DFT results

Within r²SCAN, In3C (P-3m1) is found to have a net magnetic moment of 0.00 μB/formula unit.